Simulation summary

CaPt₂AlSi (I4̄m2, tetragonal) by r2SCAN → ⟨q_Bader⟩(Ca) 1.45 e, ⟨q_Bader⟩(Pt) -2.21 e, ⟨q_Bader⟩(Al) 2.05 e, ⟨q_Bader⟩(Si) 0.93 e
Sr₂MgGa (P4/mmm, tetragonal) by r2SCAN → ⟨q_Bader⟩(Sr) 1.21 e, ⟨q_Bader⟩(Mg) -0.83 e, ⟨q_Bader⟩(Ga) -1.58 e
C24H22CuN4O4 (P-1) by r2SCAN+rVV10 → ⟨q_Bader⟩(N) -0.87 e, ⟨q_Bader⟩(H) 0.06 e, ⟨q_Bader⟩(Cu) 1.24 e, ⟨q_Bader⟩(C) 0.24 e, ⟨q_Bader⟩(O) -1.20 e
La₁₂Ga₅Sn (Immm, orthorhombic) by r2SCAN → ⟨q_Bader⟩(La) 0.86 e, ⟨q_Bader⟩(Ga) -1.64 e, ⟨q_Bader⟩(Sn) -2.11 e
Ba₃Sr₃Sb₂As₄ (P6̄2m, hexagonal) by r2SCAN+rVV10 → ⟨q_Bader⟩(Ba) 1.31 e, ⟨q_Bader⟩(Sr) 1.40 e, ⟨q_Bader⟩(Sb) -1.33 e, ⟨q_Bader⟩(As) -1.37 e
FeCoPd₄ (P4/mmm, tetragonal) by r2SCAN → ⟨q_Bader⟩(Fe) 0.67 e, ⟨q_Bader⟩(Co) 0.49 e, ⟨q_Bader⟩(Pd) -0.29 e
MnHfBr₆ (P3̄1c, trigonal) by r2SCAN+U+rVV10 → ⟨q_Bader⟩(Mn) 1.35 e, ⟨q_Bader⟩(Hf) 2.33 e, ⟨q_Bader⟩(Br) -0.61 e
Ti8PdZn3 (P4/mmm) by r2SCAN → ⟨q_Bader⟩(Pd) -1.46 e, ⟨q_Bader⟩(Zn) -1.13 e